Computed values

Crystal	Symmetry	Method	Result
cubic Cr1 F6 In3	Fm-3m	r²SCAN+U	volume of the conventional unit cell (40 atoms) 703.6 Å³
monoclinic Ag1 Au1 K2 S2	C2/m	DFT (PBEsol)	volume of the conventional unit cell (Z = 2) 315.0 Å³
monoclinic C<sub>5</sub>H<sub>4</sub>Br<sub>2</sub>OS<sub>2</sub>	C2/c	r²SCAN+D3(BJ)-ATM	volume of the conventional unit cell 839.8 Å³; number of atoms in the cell 56
tetragonal O3 W1	P-42<sub>1</sub>m	DFT (PBE)	volume of the conventional unit cell (16 atoms) 228.8 Å³; volume per atom 14.30 Å³
Ca3(BO3)P	P63/mmc	r2SCAN meta-GGA	volume of the conventional unit cell 262.4 Å³; number of atoms in the cell 16
monoclinic Li3 O4 Rb1 Si1	P2	r2SCAN meta-GGA	volume of the conventional unit cell (Z = 1) 133.1 Å³
trigonal F6 Mo1 Tl2	P-3m1	r²SCAN+U	volume of the conventional unit cell 150.3 Å³; number of atoms in the cell 9
orthorhombic Ga	Cmcm	r2SCAN meta-GGA	volume of the conventional unit cell 72.71 Å³; number of atoms in the cell 4
tetragonal Nb1 O6 Sc1 Sr2	P4/mmm	MACE-MPA-0 (machine-learned potential)	volume of the conventional unit cell (Z = 1) 138.2 Å³; volume per atom 13.82 Å³
monoclinic Cl6 H1 Ni1 Rb2	C2/m	r²SCAN+U+rVV10	volume of the conventional unit cell 470.0 Å³; number of atoms in the cell 20
trigonal Al2 B2 P3 Sb1	P3m1	r²SCAN+SOC	volume of the conventional unit cell 140.5 Å³; number of formula units Z 1
TiSnSe4	I-4m2	DFT (PBEsol)	volume of the conventional unit cell (Z = 2) 329.6 Å³
Cu2Al2Se2TeS	P1	r2SCAN meta-GGA	volume of the conventional unit cell 176.5 Å³; number of formula units Z 1; volume per atom 22.06 Å³
Ti2MoN3	Immm	MACE-MPA-0 (machine-learned potential)	volume of the conventional unit cell 116.3 Å³; number of formula units Z 2; volume per atom 9.692 Å³
cubic Cr2 Cu1 Se4	Fd-3m	WC	volume of the conventional unit cell (Z = 8) 1104 Å³
cubic perovskite NaMgF<sub>3</sub>	-	r2SCAN meta-GGA	volume of the conventional unit cell 58.75 Å³; number of formula units Z 1
monoclinic Na2 S4 Sn1 Th1	P2/m	HSE06 hybrid DFT	volume of the conventional unit cell 197.3 Å³; number of formula units Z 1
CsRbH2Br4	I422	PET-OMat-S (machine-learned potential)	volume of the conventional unit cell (16 atoms) 558.8 Å³; volume per atom 34.92 Å³
cubic Hf1 Ta1 V4	F-43m	DFT (PBEsol)	volume of the conventional unit cell 362.5 Å³; number of formula units Z 4
tetragonal Al5 As1 N4	I-4m2	N12	volume of the conventional unit cell (Z = 2) 237.2 Å³
cubic Be1 Ir1 Rh1 Si1	F-43m	DFT (PBEsol)	volume of the conventional unit cell (Z = 4) 185.6 Å³
cubic Pt1 Sr1 Te1	P2<sub>1</sub>3	r2SCAN meta-GGA	volume of the conventional unit cell (Z = 4) 336.8 Å³
orthorhombic Al1 Ca2 Ga1 O5	Ima2	r2SCAN meta-GGA	volume of the conventional unit cell (36 atoms) 415.4 Å³; volume per atom 11.54 Å³
hexagonal Ga1 In1 S6 Sc2	P-6m2	DFT-LDA	volume of the conventional unit cell 210.6 Å³; number of atoms in the cell 10